First-principles data

1. HfTiS₄ (space group No. 11): DFT-r2SCAN cell volume V 226.6 Å³, number of formula units Z 2
2. AuTlI₂Br₂ (space group No. 15): rVV10 cell volume V (Z = 4) 870.3 Å³
3. Y5P4S (space group I4/m): SevenNet-0 (machine-learned potential) cell volume V 451.7 Å³, number of atoms in the cell 20, volume per atom 22.59 Å³
4. SrC₄O₄ (space group No. 141): DFT-PBEsol cell volume V (Z = 4) 541.5 Å³
5. HfSnSi₂O₈ (space group No. 119): DFT-PBE cell volume V (24 atoms) 266.4 Å³, volume per atom 11.10 Å³
6. MgCu₂I₄ (space group No. 121): DFT-r2SCAN cell volume V (14 atoms) 456.7 Å³
7. Ba2SbH (space group P4/nmm): DFT-PBEsol cell volume V (Z = 2) 246.3 Å³
8. CdS (space group No. 186): MACE-MPA-0 (machine-learned potential) cell volume V (Z = 8) 421.0 Å³